crystal & space group & case & method & remark & result \\
\hline
monoclinic CaGa2O4 & - & Cr-on-Ga substitution, 4e site (0.24, 0.06, 0.37) & r2SCAN with HSE06 band edges & - & trap level E_t − E_v (1-/0) 4.67 eV; trap depth E_c − E_t (1-/0) 0.21 eV \\
KNbS2 & P6_3/mmc & F-on-S substitution & r2SCAN with HSE06 band edges & - & trap level E_t − E_v (0/1+) 0.43 eV; trap depth E_c − E_t (0/1+) 0.86 eV; trap level E_t − E_v (1-/0) 0.91 eV; trap depth E_c − E_t (1-/0) 0.38 eV \\
theta-Al2O3 & C2/m & H–Mg complex (H_i–Mg_Al) & DFT-HSE06 & - & trap level E_t − E_v (0/1+) 0.16 eV; trap depth E_c − E_t (0/1+) 6.41 eV; trap level E_t − E_v (2-/0) 4.97 eV; trap depth E_c − E_t (2-/0) 1.60 eV \\
monoclinic HfO2 & - & O–Sn complex (O_i–Sn_Hf) & PBE0 & - & trap level E_t − E_v (1+/2+) 1.31 eV; trap level E_t − E_v (0/1+) 1.40 eV; trap level E_t − E_v (2-/0) 2.82 eV \\
SiSe2 & P21/c & P on Si's site, site 4e at 0.36 0.2 0.36 & DFT-HSE06 & - & trap level E_t − E_v (0/1+) 1.74 eV; trap depth E_c − E_t (0/1+) 1.50 eV; trap level E_t − E_v (1-/0) 1.98 eV; trap depth E_c − E_t (1-/0) 1.26 eV \\
ordered Hf0.5Zr0.5O2 & Pc & Mg-on-Hf substitution, compositionally ordered alloy & DFT-HSE06 & the host may rearrange around Mg_Hf(+1); a lower state of Mg_Hf(+1) may be missing; the host may rearrange around Mg_Hf(0) & trap level E_t − E_v (0/1+) 0.79 eV; trap depth E_c − E_t (0/1+) 4.79 eV \\
cubic ScF3 & - & H interstitial & r2SCAN with HSE06 band edges & - & trap level E_t − E_v (1-/1+) 6.09 eV; trap depth E_c − E_t (1-/1+) 2.71 eV \\
rutile GeO2 & - & Mn-on-Ge substitution & DFT-HSE06 & - & trap level E_t − E_v (1-/0) 2.53 eV; trap depth E_c − E_t (1-/0) 1.23 eV \\